First-principles data

tetragonal MgK2I4 (space group I4/mmm); PET-MAD-S 1.6 (machine-learned potential); unit cell volume (Z = 2) 589.2 Å³; volume per atom 42.09 Å³
tetragonal ZnAg2SiTe4 (space group I-4); PET-OMat-S+D3(BJ) (machine-learned potential); unit cell volume 467.7 Å³; number of formula units Z 2
orthorhombic ordered Hf0.25Zr0.75O2 (space group Amm2); MACE-MPA-0 (machine-learned potential); unit cell volume 279.7 Å³; number of atoms in the cell 24; volume per atom 11.65 Å³
2H-MoSe2; r²SCAN; unit cell volume 130.3 Å³; number of formula units Z 2